DFT results

CaHf7O15 (P-1, #2) by r2SCAN meta-GGA -> volume 11.8 Å^3/atom
TlSrSeCl (R3m, #160) by r2SCAN+rVV10 -> volume 32.0 Å^3/atom